First-principles data

Crystal, Space group, Method, Result
Bi3Ga3Te4Se2, P-1, PET-OMAD-S (machine-learned potential), volume of the conventional unit cell (Z = 1) 333.2 Å³; volume per atom 27.77 Å³
V4BeCa7O12, P3m1, DFT-HSE06, volume of the conventional unit cell 289.0 Å³; number of formula units Z 1
Zn2Sr3Ba, P4mm, DFT-HSE06, volume of the conventional unit cell 241.7 Å³; number of formula units Z 1
CdHoCsTe3, Cmcm, DFT-r2SCAN, volume of the conventional unit cell (24 atoms) 913.7 Å³; volume per atom 38.07 Å³